Simulation summary

Task: estimate the DFT (r2SCAN) result for RbSi₂O₄(OH) (Pna2₁, No. 33).
Answer: Rb 4p orbital occupancy per atom 6.0, barycentre of the filled part of the Rb 4p band referenced to the valence band edge E_v -8.16 eV, H 1s orbital occupancy per atom 0.4, barycentre of the filled part of the H 1s band referenced to the valence band edge E_v -6.25 eV, Si 3p orbital occupancy per atom 0.9 and barycentre of the filled part of the Si 3p band referenced to the valence band edge E_v -4.57 eV

Q: What does r2SCAN+rVV10 give for Mn₃PS₈ (R3̄m, No. 166)?
A: The Mn 3d orbital occupancy per atom is 5.3, the barycentre of the filled part of the Mn 3d band referenced to the valence band edge E_v is -3.64 eV, the P 3p orbital occupancy per atom is 2.8, the S 3p orbital occupancy per atom is 4.5 and the barycentre of the filled part of the S 3p band referenced to the valence band edge E_v is -3.54 eV.

Task: estimate the DFT (r2SCAN) result for Sc₄Pt₂CuZn intermetallic (R3̄m, No. 166).
Answer: Zn 3d orbital occupancy per atom 9.9 and Zn 3d-band center vs. E_F (occupied states) -7.48 eV

Task: estimate the DFT (r2SCAN) result for LaPt3Si (P4mm).
Answer: Si 3p orbital occupancy per atom 2.7 and Si 3p-band center vs. E_F (occupied states) -4.65 eV